Computed values

When TeSe₇O₁₈ (R3, #146) is calculated with r2SCAN (remark: doubtful: it includes the strain energy of another functional's geometry), the formation enthalpy is -0.67 eV atom⁻¹.
When Pd₅Sr₄As₅ (Cmcm, #63) is calculated with r2SCAN, the formation enthalpy is -1.01 eV atom⁻¹.
When ordered Cs₁.₅K₀.₅PoO₃ (P3̄m1, #164) is calculated with r²SCAN+rVV10, the formation enthalpy is -1.47 eV atom⁻¹.
When ordered In₀.₈Al₀.₂P₀.₂Sb₀.₈ (Imm2, #44) is calculated with PET-OMAD-S (machine-learned potential), the formation enthalpy is -0.10 eV atom⁻¹.
We ran r2SCAN on PbAlO₄B (Pbcn, #60) and found that its formation enthalpy is -2.53 eV atom⁻¹.
When C38H34N6O2 (P-1) is calculated with r²SCAN+rVV10, the formation enthalpy is -0.01 eV atom⁻¹.
We ran PBEsol on Ti4InGa (C2/m) and found that its formation enthalpy is -0.28 eV atom⁻¹.
We ran PET-MAD-S 1.6 (machine-learned potential) on Al2BP2As (P3m1) and found that its formation enthalpy is -0.40 eV atom⁻¹.
We ran PET-MAD-S 1.6 (machine-learned potential) on Ir₄YMg (F4̄3m, #216) and found that its formation enthalpy is -0.62 eV atom⁻¹.
We ran r²SCAN+U on Na4Fe(P3O9)2·4H2O (P-1) and found that its formation enthalpy is -2.04 eV atom⁻¹.
When CsLiOsO4 (I-4) is calculated with PBEsol, the formation enthalpy is -1.37 eV atom⁻¹.
We ran r2SCAN on AlRu₃Nb₂ (Cmmm, #65) and found that its formation enthalpy is -0.52 eV atom⁻¹.
We ran PBEsol on Li₄CaP₂ (R3̄m, #166) and found that its formation enthalpy is -0.86 eV atom⁻¹.
We ran r2SCAN on ordered Fr₂KI₂.₅Br₀.₅ (C2/m, #12) and found that its formation enthalpy is -1.85 eV atom⁻¹.
When V₄Ge₂C (Pbam, #55) is calculated with r2SCAN, the formation enthalpy is -0.47 eV atom⁻¹.
When SnGa₅La₁₂ (Immm, #71) is calculated with r2SCAN, the formation enthalpy is -0.50 eV atom⁻¹.
We ran r2SCAN on BaV₂O₈Se (Pnma, #62) and found that its formation enthalpy is -2.33 eV atom⁻¹.
We ran r2SCAN on wolframite-type GaTaO4 (P2/c) and found that its formation enthalpy is -2.69 eV atom⁻¹.
When CIn₄Cl₆O (R3m, #160) is calculated with MS1 (remark: doubtful: it includes the strain energy of another functional's geometry), the formation enthalpy is -0.76 eV atom⁻¹.
We ran PET-OMat-S (machine-learned potential) on FeCoSn4 (I422) and found that its formation enthalpy is -0.01 eV atom⁻¹.
When Al₂Zn₅S₈ (I4̄m2, #119) is calculated with PBEsol, the formation enthalpy is -0.90 eV atom⁻¹.
When Ga5AlN4As2 (P3m1) is calculated with PBEsol, the formation enthalpy is -0.11 eV atom⁻¹.
When α-PtO₂ (P3̄m1, #164) is calculated with r2SCAN (remark: doubtful: it includes the strain energy of another functional's geometry), the formation enthalpy is -0.57 eV atom⁻¹. As measured, PtO2 (phase not stated) has a formation enthalpy of -133.3 kJ/mol.
When Sn₃Pb₃S₂Te₄ (P4mm, #99) is calculated with WC (remark: doubtful: it includes the strain energy of another functional's geometry), the formation enthalpy is -0.33 eV atom⁻¹.
We ran r²SCAN+rVV10 on BiGa₂Sr (P2₁/m, #11) and found that its formation enthalpy is -0.49 eV atom⁻¹.
When ZnSr₂Si₂O₇ (P4̄2₁m, #113) is calculated with r²SCAN0, the formation enthalpy is -3.08 eV atom⁻¹.
When KCu3P3O8F6 (C2/c) is calculated with r²SCAN+U, the formation enthalpy is -2.24 eV atom⁻¹.
We ran HSE06 on Ni₅Ta (Cmmm, #65) and found that its formation enthalpy is -0.12 eV atom⁻¹.
We ran r²SCAN+rVV10 on ordered Cs₀.₅Li₀.₅PrS₂ (Cmcm, #63) and found that its formation enthalpy is -2.10 eV atom⁻¹.
When ordered Sr₀.₅Ca₀.₅Ni₅ (Pmmm, #47) is calculated with r2SCAN, the formation enthalpy is -0.03 eV atom⁻¹.
We ran r2SCAN on Mg7In (I4/mmm) and found that its formation enthalpy is -0.04 eV atom⁻¹.
We ran r²SCANh on AsSe₂ (C2, #5) and found that its formation enthalpy is -0.11 eV atom⁻¹.